Calculated properties

With r2SCAN and r2SCAN+rVV10, we obtain for CH<sub>3</sub>NH<sub>3</sub>AsO<sub>2</sub>·H<sub>2</sub>O (space group No. 4) a high-frequency relative permittivity of 2.58, an ionic part of the relative permittivity of 2.69, a RI of 1.61, a birefringence of 0.107, a below-gap reflectance of 0.054 and an electronic polarizability of 10.6 Å³ per formula unit. Calculations on MgTiWO<sub>6</sub> (space group No. 163) with DFT-HSE06 yield a high-frequency relative permittivity of 4.60, a RI of 2.14, a birefringence of 0.439, a below-gap reflectance of 0.133 and an electronic polarizability of 12.9 Å³ per formula unit. Calculations on ZnNb2Se4 (space group C2/m) with DFT-r2SCAN yield a CIELAB lightness L* of 65, an a* value of 1, a CIELAB b* (+ yellow, − blue) of -7 and a CIELAB chroma C* of 7. With HSE06+D3, we obtain for InVTe3 (space group R-3m) a calculated band gap of 0.87 eV. Calculations on COTe (space group R3m) with SevenNet-l3i5+D3(BJ) (machine-learned potential) yield an enthalpy of formation of 0.00 eV per atom. Calculations on Sc6CuIn5 (space group Cmmm) with DFT-r2SCAN yield a minimum Sc–In interatomic distance of 2.99 Å and a minimum Sc–Cu interatomic distance of 3.02 Å. Calculations on MgMnF<sub>6</sub> (space group No. 149) with MACE-MPA-0 (machine-learned potential) yield an elastic constant C<sub>44</sub> of 47.06 GPa, a Poisson's ratio (Hill) of 0.220, a longitudinal wave speed c<sub>L</sub> in a polycrystal of 5.541 km/s, a transverse sound velocity v<sub>t</sub> of the polycrystalline aggregate of 3.318 km/s and an elastic-constant Debye temperature T<sub>D</sub> of 476.1 K. Calculations on Sc<sub>6</sub>GaBi<sub>2</sub> (space group No. 189) with DFT-r2SCAN yield an electric field gradient V<sub>zz</sub> at Ga of -7.25 ×10²¹ V/m², a η of the EFG at Ga of 0.00, an unsigned quadrupole coupling constant (QCC) of Ga of 30.0 MHz, a frequency of the uppermost Ga NQR line of 15.0 MHz, an electric field gradient V<sub>zz</sub> at Bi of 3.17 ×10²¹ V/m² and a η of the EFG at Bi of 0.00.